Calculated properties

Ba4Ga2O7 in P21/c, K on Ba's site, site 4e at 0.25 0.55 0.79 / r2SCAN with HSE06 band edges / emission width at 300 K (electron capture at charge 0): 0.63 eV
orthorhombic Cs₂UO₉P₂ in No. 59, hydrogen interstitial, at the allowed chemical potentials that minimize its formation energy / r2SCAN with HSE06 band edges / formation energy with Fermi level at valence band top (charge +1): -2.12 eV / formation energy with Fermi level at valence band top (charge 0): 0.83 eV / formation energy with Fermi level at valence band top (charge -1): 6.04 eV
rhombohedral In₂Se₂S in No. 166 / DD-r2SCANH with spin-orbit coupling / excess of the least direct gap over the band gap by DD-r2SCANH: 0.45 eV
cubic Cr₇Ge in No. 200, +1% (001) biaxial strain, out-of-plane dimension fixed / HISS / density of states within about 0.2 eV of the Fermi level: 0.480 states/eV per atom / energy relative to the unstrained cell: 4.872 meV/atom / mean in-plane stress, positive in tension: 6.772 GPa
Fm-3m NaCl(110) on P21/c Pb2O3(100) / r2SCAN+rVV10 with HSE06 band edges / valence offset (film less substrate): -1.64 eV / conduction offset (film less substrate): 3.06 eV
monoclinic AuGe₂S₂ in No. 12 / HSE06 / calculated band gap: 0.00 eV
Rb2NaCu2Br6 in C2/m / HSE06 / calculated band gap: 0.00 eV
C12H14MnN4O14 in P-1 / r2SCAN+U+rVV10 / nearest neighbours (O–H): 0.97 Å / nearest neighbours (C–H): 1.08 Å / nearest neighbours (O–N): 1.23 Å / nearest neighbours (C–O): 1.25 Å / nearest neighbours (C–N): 1.36 Å / nearest neighbours (Mn–O): 2.11 Å
B4 zinc oxide, complex of the zinc self-interstitial and a sulfur-for-oxygen substitution / HSE06 (remark: the host may rearrange around S_O(+2)) / binding energy (positive if they attract) (Fermi level at the valence band's top): 0.07 eV
CaIn2As2 in P63/mmc / r2SCAN+rVV10 / shear modulus: 34.6 GPa / Young's modulus: 86.0 GPa / Poisson ratio: 0.24 / density: 5.27 g/cm³ / hydrostatic bulk modulus: 55.3 GPa / universal anisotropy index: 0.05
rhombohedral TaZrHf₂ScC₅ in No. 160 / r2SCAN / density: 9.89 g/cm³ / cohesive energy: 7.77 eV/atom / states at Fermi level: 0.139 per eV per atom
tetragonal ZrSrBaO₄ in No. 107 / r2SCAN / volume: 16.2 Å³/atom